Calculated properties

[r2SCAN+SOC] IrCuZnGa in I-4m2, #119: unit cell volume (Z = 2) = 106.3 Å³
[r2SCAN] Na5CuO2(OH)2 in Pnma, #62: conventional cell volume (48 atoms) = 625.0 Å³
[PBE] AgZr2 in I4/mmm, #139: conventional cell volume = 128.9 Å³, number of formula units Z = 2
[PET-OMAD-S (machine-learned potential)] La4O in Pm-3m, #221: unit-cell volume (5 atoms) = 136.8 Å³, volume per atom = 27.35 Å³
[r2SCAN] Sc4AuSiN in Cmcm, #63: unit cell volume = 513.2 Å³, number of formula units Z = 4, volume per atom = 18.33 Å³
[PET-MAD-S 1.6+D3(BJ) (machine-learned potential)] 2H-GaP: unit cell volume = 79.76 Å³, number of atoms in the cell = 4, volume per atom = 19.94 Å³
[PET-MAD-S 1.6 (machine-learned potential)] TiZrNbN3 in Fmm2, #42: unit cell volume (24 atoms) = 262.6 Å³, volume per atom = 10.94 Å³
[Stillinger-Weber (force field)] Cd2ZnSe3 in P3m1, #156: cell volume V = 155.4 Å³, number of formula units Z = 1